Calculated properties

At the GGA-PBEsol level, CaPtN in P4$_{2}$/mmc shows a unit cell volume (Z = 2) of 98.69 Å³. At the r²SCAN level, UNi$_{2}$Ge$_{2}$ in I4/mmm (remark: not the ground state; doubtful) shows a unit cell volume of 162.2 Å³, a number of formula units Z of 2 and a volume per atom of 16.22 Å³. According to PBE0, Rb$_{2}$KNbO$_{4}$ in I$\bar{4}$2m has a unit cell volume (16 atoms) of 379.1 Å³ and a volume per atom of 23.70 Å³. According to ωB97X, Cs$_{2}$K$_{2}$Mg$_{4}$SbAs$_{3}$ in I4mm has a unit cell volume of 747.2 Å³ and a number of atoms in the cell of 24. At the r2SCAN+D3 level, antimony tetroxide in P2/c shows a unit cell volume of 155.5 Å³ and a number of atoms in the cell of 12. At the r2SCAN+rVV10 level, Ca2CdCl6 in C2/c shows a unit cell volume (Z = 4) of 911.2 Å³. At the optPBE-vdW level, TaRu2 in P63/mmc shows a unit cell volume (Z = 2) of 92.50 Å³ and a volume per atom of 15.42 Å³. At the PET-MAD-S 1.6 (machine-learned potential) level, SrAgAs in I4$_{1}$md shows a unit cell volume of 305.7 Å³, a number of formula units Z of 4 and a volume per atom of 25.48 Å³. According to AM05, LiLaTe$_{2}$ in R$\bar{3}$m has a unit cell volume (hexagonal axes) of 372.0 Å³, a number of atoms in the cell of 12 and a volume per atom of 31.00 Å³. According to GGA-PBEsol, LuInGa$_{2}$O$_{6}$ in P$\bar{3}$m1 has a unit cell volume (10 atoms) of 116.4 Å³ and a volume per atom of 11.64 Å³. According to r²SCAN, LuScBiTe in P1 has a unit cell volume (12 atoms) of 330.6 Å³. According to GFN1-xTB (tight binding), SnGeC$_{14}$ in P$\bar{4}$m2 has a unit cell volume of 116.9 Å³ and a number of atoms in the cell of 16. According to GGA-PBEsol, Pd$_{2}$GeSi in P2$_{1}$ has a unit cell volume of 119.3 Å³, a number of formula units Z of 2 and a volume per atom of 14.92 Å³. According to r2SCAN+rVV10, Ba$_{2}$NiLi in R3m has a unit cell volume (hexagonal axes) of 433.9 Å³ and a number of formula units Z of 3. At the r2SCAN+rVV10 level, vanadium phosphorus triselenide in C2/m shows a unit cell volume of 449.6 Å³ and a number of formula units Z of 4. According to PBE+D3(BJ), Bi2S3 in R-3m has a unit cell volume (hexagonal axes, Z = 3) of 381.8 Å³.